DFT results

Crystal  Space group  Method  Remark  Result
SrInP  P3m1, no. 156  DFT-HSE06  -  calculated direct band gap 0.95 eV; calculated E_gap with SO coupling 0.85 eV
non-crystalline Te₂₃.₅O₆₄.₇Li₅.₉Nb₅.₉  -  r²SCAN+rVV10  a learned potential made the glass; this method failed its lab check; its conductivities tend to be low  AF thermal conductivity at 600 K 0.618 W/m-K